Pb3Y2MoO9 [P-3m1, #164] was studied in HSE06, where its volume of the conventional unit cell (Z = 1) equals 225.2 Å³.

NaHF2 [R-3m, #166] was studied in SevenNet-0 (machine-learned potential), where its cell volume (hexagonal axes) equals 147.9 Å³ and its number of atoms in the cell equals 12.

Within PBEsol, HfPtCuIn [P4/nmm, #129] is found to have a volume of the conventional unit cell of 139.4 Å³ and a number of atoms in the cell of 8.

Within r2SCAN, MnRhPt2 [Cmmm] is found to have a unit cell volume of 116.6 Å³, a number of formula units Z of 2 and a volume per atom of 14.57 Å³.

Zn2YNbO6 [Cc] was studied in PBE, where its unit cell volume (40 atoms) equals 542.0 Å³ and its volume per atom equals 13.55 Å³.

Na4BaO3 [R-3m] was studied in r2SCAN, where its unit cell volume (hexagonal axes, Z = 3) equals 377.0 Å³.

SnTiO4 [Cmmm, #65] was studied in rigid-ion Morse (force field), where its unit cell volume equals 134.4 Å³, its number of atoms in the cell equals 12 and its volume per atom equals 11.20 Å³.

LiF [Fm-3m] was studied in PBE+D3, where its volume of the conventional unit cell (8 atoms) equals 64.55 Å³.

Within HSE06, Cd4IrAuIn2 [P-6m2, #187] is found to have a unit-cell volume of 166.8 Å³ and a number of formula units Z of 1.

Within HSE06, Tl4F3Br [Pmmm] is found to have a unit cell volume (Z = 1) of 217.0 Å³.

Within r2SCAN+D3(BJ)-ATM, Zr2TiC3 [Immm, #71] is found to have a unit-cell volume (12 atoms) of 144.8 Å³.

AlH3 [R-3c, #167] was studied in vdW-DF-cx, where its unit-cell volume (hexagonal axes, Z = 6) equals 196.3 Å³.

Within r2SCAN, LaPdHg [P-62m, #189] is found to have a unit-cell volume (9 atoms) of 214.0 Å³ and a volume per atom of 23.78 Å³.

Nb2Ru6B [Fm-3m, #225] was studied in rVV10, where its unit cell volume equals 511.8 Å³ and its number of atoms in the cell equals 36.

CuNiO2 [C2/m] was studied in r2SCAN (remark: doubtful), where its volume of the unit cell (8 atoms) equals 76.26 Å³.

Within r2SCAN, CaH4O2Br2 [C2/m, #12] is found to have a cell volume V of 345.3 Å³ and a number of atoms in the cell of 18.

TiTaCr [Imma] was studied in r2SCAN, where its unit cell volume (12 atoms) equals 182.9 Å³ and its volume per atom equals 15.24 Å³.

NaRhPtB2 [Fdd2, #43] was studied in PBE, where its conventional cell volume equals 577.2 Å³ and its number of formula units Z equals 8.

AlB2-type TiB2 was studied in PBE, where its volume of the conventional unit cell (Z = 1) equals 25.70 Å³.

Within PBEsol, Sr5Nb2V2O15 [P3m1] is found to have a cell volume (24 atoms) of 296.4 Å³.

half-Heusler TiPtGe [F-43m, #216] was studied in PBEsol, where its unit-cell volume (Z = 4) equals 207.4 Å³ and its volume per atom equals 17.29 Å³.

Within r2SCAN, Y2NiPt [Fm-3m, #225] is found to have a cell volume V of 323.8 Å³ and a number of atoms in the cell of 16.

Within PET-MAD-S 1.6 (machine-learned potential), TaWGeSi3 [P4mm, #99] is found to have a unit cell volume of 85.38 Å³ and a number of formula units Z of 1.

Within SevenNet-l3i5 (machine-learned potential), MnSn2 [I4/mcm] is found to have a unit cell volume (Z = 4) of 238.0 Å³.